Calculated properties

r2SCAN+U run on CoB4O7 (Cmcm), at 300 K finished: κL = 22 W m⁻¹ K⁻¹, monoisotopic lattice thermal conductivity = 22 W m⁻¹ K⁻¹, lattice thermal conductivity κL for 100 nm grains = 11 W m⁻¹ K⁻¹, lattice contribution to the thermal diffusivity = 8.0 mm²/s, constant-volume volumetric heat capacity ρc_v = 2.75 MJ/(m³ K), heat-capacity-weighted phonon–phonon linewidth in per cent of frequency = 0.85
r2SCAN+U run on CdCo(AsO4)(OH) (Pnma) finished: computed Eg^dir = 1.74 eV
r²SCAN run on tetragonal ScNi₂Ge₃ (I4/mmm) finished: average interband dielectric loss factor ε″ over the 800–2500 nm band = 30
r2SCAN+rVV10 run on monoclinic Ce₄C₂IBr₄ (C2/m) finished: spin polarization of the current = 32 %
r2SCAN+U run on orthorhombic Rb₂CrF₅ (Pnma) finished: modulus of rigidity (G) = 22.5 GPa, elastic modulus = 56.5 GPa, transverse contraction ratio = 0.26, ρ_calc = 4.09 g/cc, incompressibility K = 38.0 GPa, universal elastic anisotropy index = 0.10
HSE06 + spin-orbit coupling run on Hg0.1875Mg0.8125S0.75Te0.25/MgSe on InP(001) finished: conduction band lineup (MgSe measured from Hg₀.₁₈₇₅Mg₀.₈₁₂₅S₀.₇₅Te₀.₂₅) = 0.617 eV, valence band lineup (Hg₀.₁₈₇₅Mg₀.₈₁₂₅S₀.₇₅Te₀.₂₅ measured from MgSe) = 0.718 eV, computed bandgap of Hg₀.₁₈₇₅Mg₀.₈₁₂₅S₀.₇₅Te₀.₂₅ = 2.188 eV, computed bandgap of MgSe = 3.524 eV
r2SCAN + spin-orbit coupling run on cubic Ag2O (Pn-3m), holes (remark: The undoped crystal's own electrons and holes change the coefficient by 10 μV/K or more up to 10¹⁹ per cm³ at 300 K, up to 10²⁰ at 600 K and up to 10²⁰ at 900 K, and the second set's often at heavier doping and lower temperature too. Those values, of which some even have their sign reversed, hang on the gap, and on giving electrons and holes the same relaxation time. r2SCAN usually makes a gap too narrow. HSE06 gives these bands a gap of 0.99 eV) finished: largest ratio of power factor to scattering time at 300 K = 9.1 ×10¹⁰ W/(m K² s), largest ratio of power factor to scattering time at 600 K = 29 ×10¹⁰ W/(m K² s), largest ratio of power factor to scattering time at 900 K = 48 ×10¹⁰ W/(m K² s)
r2SCAN-L run on triclinic In₂SiS₂Se (P-1), atomically thin sheet, 2 layers finished: surface electron affinity = 2.92 eV